First-principles data

Ca₃CoNb₂O₉ (P2₁/c) by r²SCAN+U → formation energy relative to the convex hull 0.0 meV/atom, volumetric mass density 4.71 g/cm³
Lu₂WO₆ (P2₁2₁2₁) by r2SCAN → formation energy relative to the convex hull 25 meV/atom, crystal binding energy relative to isolated atoms 7.00 eV per atom, volumetric mass density 9.34 g/cm³, heat of formation with spin-orbit effects included -3.248 eV per atom
Rb3Ca2USe6 (C2/m) by r²SCAN+rVV10 → formation energy relative to the convex hull 0.0 meV/atom, crystal binding energy relative to isolated atoms 4.22 eV per atom, volumetric mass density 4.72 g/cm³, heat of formation with spin-orbit effects included -1.804 eV per atom
double perovskite Ca₂CoReO₆ by r²SCAN+U → formation energy relative to the convex hull 0.0 meV/atom, volumetric mass density 6.06 g/cm³, heat of formation with spin-orbit effects included -2.429 eV per atom
C₁₆H₁₂I₂N₄ (P2₁/c) by r²SCAN+rVV10 → formation energy relative to the convex hull 347 meV/atom, crystal binding energy relative to isolated atoms 4.99 eV per atom, volumetric mass density 2.16 g/cm³, heat of formation with spin-orbit effects included 0.112 eV per atom
LiBiNiF₆ (P4₂nm) by r²SCAN+U → formation energy relative to the convex hull 69 meV/atom, volumetric mass density 5.46 g/cm³, heat of formation with spin-orbit effects included -2.510 eV per atom
ordered Bi₂Te₀.₅S₂.₅ (C2/m) by r²SCAN+rVV10 → formation energy relative to the convex hull 134 meV/atom, crystal binding energy relative to isolated atoms 3.10 eV per atom, volumetric mass density 6.31 g/cm³, heat of formation with spin-orbit effects included -0.173 eV per atom
Sr₅In₂P₆ (Pbam) by r²SCAN+rVV10 → formation energy relative to the convex hull 0.0 meV/atom, crystal binding energy relative to isolated atoms 3.89 eV per atom, volumetric mass density 4.15 g/cm³
MgCd2Se2S (Cmc21) by r²SCAN+rVV10 → formation energy relative to the convex hull 42 meV/atom, crystal binding energy relative to isolated atoms 3.17 eV per atom, volumetric mass density 4.61 g/cm³
BaNiTeO₆ (P312) by r²SCAN+U → formation energy relative to the convex hull 14 meV/atom, volumetric mass density 5.40 g/cm³, heat of formation with spin-orbit effects included -1.633 eV per atom
RaPb₅Br₁₂ (C2/m) by r²SCAN+rVV10 → formation energy relative to the convex hull 66 meV/atom, crystal binding energy relative to isolated atoms 3.17 eV per atom, volumetric mass density 5.65 g/cm³, heat of formation with spin-orbit effects included -1.152 eV per atom
Bi₄V₂O₁₁ (Cm) by r2SCAN → formation energy relative to the convex hull 39 meV/atom, crystal binding energy relative to isolated atoms 4.77 eV per atom, volumetric mass density 7.20 g/cm³, heat of formation with spin-orbit effects included -1.737 eV per atom